r2SCAN predicts that P_Si at the TiSi(001)/Si(111) interface (2D concentration of 1.95×10¹⁴ atoms per cm²) (remark: an idealized interface; this method failed its lab check) has a shift of the electron barrier (doped less clean) of -0.09 eV.

r2SCAN gives tungsten substitution for titanium at the TiSi(001)/Si(111) interface (2D concentration of 0.49×10¹⁴ atoms per cm²) (remark: an idealized interface; this method failed its lab check) a shift of the electron barrier (doped less clean) of -0.04 eV.